Computed values

tetragonal TlCu2Se2 (#139) was studied in r2SCAN+rVV10, where its optical transmission window width above the lowest-energy plasmon equals 0.39 eV, its width of the hyperbolic energy window equals 0.19 eV, its C* equals 3, its L* colour parameter equals 63, its colour coordinate a* equals -3 and its b* equals 0.00.

tetragonal LuHCl (#129) was studied in r2SCAN+rVV10, where its optical transmission window width above the lowest-energy plasmon equals 0.20 eV, its width of the hyperbolic energy window equals 0.07 eV, its C* equals 9, its L* colour parameter equals 65, its colour coordinate a* equals -5 and its b* equals -8.